strained cells' levels (r2SCAN, without spin-orbit coupling) run on O1 Te1 Zr1 (space group P4/nmm, tetragonal) finished: valence-band deformation potential = 5.3 eV